Computed values

At the r2SCAN meta-GGA level, cubic antiperovskite Mn₃CuN shows a Mn-site Vzz of -5.70 ×10²¹ V/m², an asymmetry parameter of the electric field gradient at Mn of 0.00, a magnitude of e²qQ/h at the Mn site of 45.5 MHz, a max. NQR freq. (Mn) of 13.6 MHz, a Cu-site Vzz of 0.00 ×10²¹ V/m² and a N-site Vzz of 0.00 ×10²¹ V/m².
According to r2SCAN meta-GGA, Bi₄MgO₉ (P2/c) has a Mg-site Vzz of -2.32 ×10²¹ V/m², an asymmetry parameter of the electric field gradient at Mg of 0.11, a magnitude of e²qQ/h at the Mg site of 11.2 MHz and a max. NQR freq. (Mg) of 3.34 MHz.
At the r2SCAN meta-GGA level, Ba₃ZnNb₂O₉ (P3̄m1) shows a Zn-site Vzz of -0.43 ×10²¹ V/m², an asymmetry parameter of the electric field gradient at Zn of 0.00, a magnitude of e²qQ/h at the Zn site of 1.26 MHz, a max. NQR freq. (Zn) of 0.377 MHz, a Nb-site Vzz of 0.89 ×10²¹ V/m² and an asymmetry parameter of the electric field gradient at Nb of 0.00.
At the r2SCAN meta-GGA level, CaPtAl₂ (Cmcm) shows a Ca-site Vzz of -3.65 ×10²¹ V/m², an asymmetry parameter of the electric field gradient at Ca of 0.83, a magnitude of e²qQ/h at the Ca site of 3.60 MHz, a max. NQR freq. (Ca) of 0.714 MHz, an Al-site Vzz of 2.83 ×10²¹ V/m² and an asymmetry parameter of the electric field gradient at Al of 0.09.